{"compound": "ScPSe2S2", "space_group": "P-1", "system": "holes", "method": "r2SCAN + SOC", "S at carrier concentration 1e+18 cm⁻³ and T = 900 K [μV/K]": 772, "S at carrier concentration 1e+19 cm⁻³ and T = 900 K [μV/K]": 576, "S at carrier concentration 1e+20 cm⁻³ and T = 900 K [μV/K]": 378, "S at carrier concentration 1e+21 cm⁻³ and T = 900 K [μV/K]": 183}